compound  symmetry  case  functional  remark  result
Ca₂MnO₇V  Cm  neutral missing oxygen atom (site 3 of 5), simulation box of 33 atoms  GGA-PBEsol  -  net spin moment of the cell 8 μB; largest spin moment on one atom 2.168 μB
Cl₂INa  R-3m  neutral missing chlorine atom, simulation box of 28 atoms  GGA-PBEsol  doubtful  net spin moment of the cell 0.390 μB; largest spin moment on one atom 0.092 μB
NaLaNiWO6  P21/m  neutral O vacancy (site 2 of 4), 40-atom cell  BEEF-vdW  -  net spin moment of the cell 5.999 μB; largest spin moment on one atom 1.482 μB
copper niobate  P-1  silver on the copper site, 1 in every 4 substituted  r²SCAN  not the ground state  net spin moment of the cell 2 μB; largest spin moment on one atom 0.684 μB
ordered In₀.₆Al₀.₄P  Cm  lead on the aluminum site (site 1 of 2), 1 in every 6 substituted  SCAN0  doubtful: the k-mesh, or the interpolation on it, may be too coarse  net spin moment of the cell 1 μB; largest spin moment on one atom 0.119 μB
benitoite-type BaO₉Si₄  -  boron on the silicon site (6-fold site), 1 in every 8 substituted  r²SCAN  -  net spin moment of the cell 0.999 μB; largest spin moment on one atom 0.573 μB
magnesium telluride  F-43m  hafnium on the magnesium site, 1 in every 16 substituted  PBEsol+SOC  doubtful: the moment doesn't fit the electron count, so bands are partly filled on this k-mesh  net spin moment of the cell 1.793 μB; largest spin moment on one atom 0.950 μB; largest orbital moment on one atom, in size 0.301 μB
Cd₂HgS₂Te  I-4m2  bismuth on the tellurium site, 1 in every 5 substituted  DD-r²SCANH  doubtful  net spin moment of the cell 3 μB
K3PdH5  P4/mbm  neutral H vacancy (1-fold site), 36-atom cell  r²SCAN  -  net spin moment of the cell 1 μB; largest spin moment on one atom 0.179 μB